At the r2SCAN level, orthorhombic SnCaSr in Pnma (T = 300 K) shows a lattice thermal conductivity (a) of 1.9 W/(m K), a lattice thermal conductivity (b) of 2.2 W/(m K) and a lattice thermal conductivity (c) of 2.0 W/(m K).

According to r2SCAN+U, hexagonal MnInO₃ (indium manganite) in P6₃cm (T = 600 K) has a lattice thermal conductivity of 3.0 W/(m K), an isotopically pure lattice thermal conductivity of 3.0 W/(m K), a lattice thermal conductivity in 100 nm grains of 2.5 W/(m K), a lattice thermal diffusivity of 0.90 mm²/s, an isochoric heat capacity of 3.34 MJ/(m³ K) and a heat capacity weighted anharmonic linewidth percent of frequency of 6.7.